Computed values

ordered ZnSnAs1.5P0.5 (100) [C2]
functional: r2SCAN+rVV10
specific surface energy: 0.88 J/m^2

Mg1 O3 Zn2 (11-20) [P-3m1], 9.0 Å film
functional: HSE12
remark: doubtful: it includes the strain energy of another functional's geometry
specific surface energy: 1.88 J/m^2